Simulation summary

InGaPSb (space group Pmm2, orthorhombic) | GGA-PBE | volume of the unit cell 112.5 Å³ | number of formula units Z 1
Ca2MgNBi (space group P4/mmm, tetragonal) | MS1 | volume of the unit cell (5 atoms) 108.4 Å³
(C6H4O2)(Cl2) (space group P-1) | r2SCAN+D4 | volume of the unit cell (14 atoms) 192.5 Å³
Mn2AlPb (space group I4mm, tetragonal) | HSE | volume of the unit cell (8 atoms) 125.7 Å³
NaTaO2S (space group P4/mmm, tetragonal) | GGA-PBEsol | volume of the unit cell (Z = 1) 75.90 Å³
MoCr (space group Pm-3m) | MACE-MPA-0 (machine-learned potential) | volume of the unit cell (2 atoms) 27.41 Å³
Tl3Fe3O3(AsO4)2 (space group C2, monoclinic) | r²SCAN | volume of the unit cell (38 atoms) 628.5 Å³
GdY2Mg3Pd2Ag (space group Amm2) | r²SCAN | volume of the unit cell 401.4 Å³ | number of atoms in the cell 18
AgIn23Sb8S48 (space group Pm) | HSEsol | volume of the unit cell 1882 Å³ | number of formula units Z 1
ZrAgGa2 (space group P4/mmm, tetragonal) | GGA-PBEsol | volume of the unit cell (4 atoms) 68.35 Å³ | volume per atom 17.09 Å³
Ce4NpO10 (space group I4/mmm, tetragonal) | r²SCAN | volume of the unit cell 401.1 Å³ | number of atoms in the cell 30
niobium(IV) chloride (NbCl4) (space group C2/m, monoclinic) | PBE+D3(BJ) | volume of the unit cell 487.9 Å³ | number of formula units Z 4